Calculated properties

- low-cristobalite AlPO4 (C2221): r²SCAN unit cell volume 352.1 Å³, number of formula units Z 4, volume per atom 14.67 Å³
- AuAg3Te2 (R32): r2SCAN+D4 unit cell volume (hexagonal axes, 18 atoms) 514.9 Å³
- Pd12In3Pb (Im-3m): r²SCAN unit cell volume (Z = 2) 521.4 Å³, volume per atom 16.29 Å³
- NaZr2PTe2 (R-3m): LDA unit cell volume (hexagonal axes) 414.0 Å³, number of formula units Z 3
- norsethite MgBaC2O6 (R-3m): PBEsol+D3(BJ) unit cell volume (hexagonal axes, Z = 3) 355.7 Å³, volume per atom 11.86 Å³
- In2SrO4 (Ama2): PBEsol unit cell volume (Z = 4) 485.1 Å³, volume per atom 17.33 Å³
- Zn4S3Te (Cm): r²SCAN unit cell volume 346.7 Å³, number of formula units Z 2, volume per atom 21.67 Å³
- HfZr2S3Se3 (P3m1): r2SCAN+rVV10 unit cell volume (Z = 1) 216.8 Å³, volume per atom 24.09 Å³
- Mg2BN2Br (C2/c): r²SCAN unit cell volume 370.5 Å³, number of formula units Z 4
- W2MoO9 (Cmmm): LDA+U unit cell volume (24 atoms) 355.2 Å³
- wurtzite GaP (P63mc): rVV10 unit cell volume (4 atoms) 83.94 Å³, volume per atom 20.99 Å³
- Fe6GeSi (P-6m2): r²SCAN unit cell volume 95.12 Å³, number of formula units Z 1
- Co2NbZr3 (Fmm2): PBE unit cell volume 420.2 Å³, number of formula units Z 4
- LaSbF8 (Cccm): r²SCAN unit cell volume (40 atoms) 714.4 Å³
- RbZnSb (P4/nmm): r2SCAN+rVV10 unit cell volume (6 atoms) 181.7 Å³
- rutile MgF2 (P42/mnm): PBEsol unit cell volume 65.95 Å³, number of atoms in the cell 6